DFT results

formula & symmetry & method & minimum vertical separation between the two lowest conduction bands near the CBM (HSE06, up to 5 eV) [eV] \\
\hline
PbSe3 & P-421m & HSE06 hybrid DFT & 1.63 \\
Ca3MoN4 & Pmn21, #31 & HSE06 hybrid DFT & 0.07 \\